Computed values

Compound; Space group; Method; Remark; Result
vacancy-ordered double perovskite caesium hexachloromolybdate(IV); Fm-3m; MACE-MPA-0 (machine-learned potential); -; unit-cell volume (Z = 4) 1254 Å³
CaYCuTe3; P2_1/m; PBEsol; -; "unit cell volume 337.7 Å³; number of formula units Z 2; volume per atom 28.14 Å³"
Ti4RhAg; P4/mmm; SevenNet-0 (machine-learned potential); -; unit cell volume (Z = 1) 99.60 Å³
GeHfO4; P321; r2SCAN; -; conventional cell volume (12 atoms) 256.0 Å³
NbMoPtAl5; Pmm2; HSE06; -; "unit cell volume (Z = 1) 121.8 Å³; volume per atom 15.23 Å³"
Si2SnGe; C2/m; BLYP; doubtful: a label or description may not fit the structure that was computed; "conventional cell volume 241.4 Å³; number of formula units Z 2"
kosmochlor (NaCrSi2O6); -; PBE+U; -; "conventional cell volume 436.0 Å³; number of formula units Z 4"
barium trimolybdate (BaMo3O10); P2_1/c; r2SCAN; -; "conventional cell volume 776.7 Å³; number of atoms in the cell 56"